First-principles data

Bi2CeLi3 (P-3m1), -1.5% biaxial strain in the (10-10) plane
functional: r²SCAN
lowest optical phonon frequency at Γ (imaginary shown as negative): 65.08 cm-1

BiF2S2Sb (Pmn2_1)
functional: r2SCAN+D3(BJ)
lowest optical phonon frequency at Γ (imaginary shown as negative): -116.5 cm-1

C2Eu (I4/mmm)
functional: PBEsol
lowest optical phonon frequency at Γ (imaginary shown as negative): 247.6 cm-1

AgF6Na (R-3), +2% uniaxial strain along [1-100]
functional: PBEsol
lowest optical phonon frequency at Γ (imaginary shown as negative): 73.41 cm-1
one-third of the trace of the high-frequency dielectric tensor: 2.725
long-wavelength refractive index n_∞ averaged over polarisation directions: 1.651

Ca2SnTe3 (P-3m1)
functional: PBEsol
lowest optical phonon frequency at Γ (imaginary shown as negative): 59.68 cm-1
directionally averaged lattice thermal conductivity κ_L at room temperature: 2.992 W/(m·K)
in-plane (⊥ c) lattice thermal conductivity at room temperature: 2.998 W/(m·K)
c-axis κ_lat at room temperature: 2.981 W/(m·K)
orientation-averaged phonon thermal conductivity at room temperature for isotopically pure material: 3.057 W/(m·K)

NV2Zr (P4/nmm)
functional: PET-OMAD-S (machine-learned potential)
lowest optical phonon frequency at Γ (imaginary shown as negative): 102.8 cm-1

stannite-type CuMn2InSe4 (I-42m), -2.25% biaxial strain in the (001) plane
functional: HSE06
lowest optical phonon frequency at Γ (imaginary shown as negative): 57.74 cm-1

Be2MgS2Se (Cc), +2.4% uniaxial strain along [001], other dimensions held
functional: PBEsol
lowest optical phonon frequency at Γ (imaginary shown as negative): 88.76 cm-1